First-principles data

tetragonal Co4Pt5Cu (P4/mmm, #123), (101)-oriented surface, d_slab = 10.6 Å by r2SCAN+rVV10 (remark: doubtful: it includes the strain energy of another functional's geometry) => surface formation energy 2.4 J m-2
wolframite-type gallium tantalate, (11-1)-oriented surface by r2SCAN => surface formation energy 1.0 J m-2
PtAg3 (C2/m), (010) surface, 4.2 Å film by LDA (remark: doubtful: it includes the strain energy of another functional's geometry) => surface formation energy 1.8 J m-2